formula	symmetry	method	remark	total spin moment [μB/formula unit]
NaCrP2S6	Fdd2	r²SCAN	-	3.0
Bi4Sb2O9	Aem2	r²SCAN+rVV10	-	0.00
LiAg2VO4	No. 31	r²SCAN	-	0.00
AgZn2ScO4	No. 164	r²SCAN	-	0.00
Bi4O4TeCl2	No. 139	r²SCAN	-	0.00
USc2Ni9	No. 166	r²SCAN	-	0.76
Hf2Ni2P	Cmcm	r²SCAN	-	0.47
PbTa3S6	No. 193	r²SCAN+rVV10	-	0.00
Hf2GeB2	No. 194	r²SCAN	-	0.00
Ag2FeGeSe4	Pmn21	MGGAC	not the ground state	4.00
NbVCo10	No. 12	r²SCAN	doubtful; another spin order may be lower	12.83
Zn3P2F2	No. 3	r²SCAN+rVV10	-	0.00
CuAlTe2	No. 111	r²SCAN+rVV10	-	0.00
La2Os2I	C2/m	r²SCAN+rVV10	-	0.00
Cr2Se2IBr	No. 25	r²SCAN+rVV10	the magnetic order is undecided	6.0
KNO3	No. 12	r²SCAN	-	0.00
MnRhAs	No. 189	r²SCAN	-	0.00
Sc2SnSb	No. 63	r²SCAN	-	0.00
NaHoTe2	No. 166	r²SCAN+rVV10	4f moments left out	0.00
Li3Rh2PaS6	No. 12	r²SCAN	-	2.00
Mn3WP2As2	No. 6	GGA-PBEsol	another spin order may be lower	5.48
EuAcMg2	No. 123	r²SCAN	-	0.00
Y3Fe2Zn	No. 123	PBEsol+SOC	another spin order may be lower	3.53
MnPO4	No. 63	r²SCAN	-	4.00